DFT results

Within optPBE-vdW, TiNbCo2Cu (space group Cmmm) (remark: doubtful: it includes the strain energy of another functional's geometry) is found to have a relative energy E_rel (reference: Pmc21 ordering) of 4.001 meV/atom.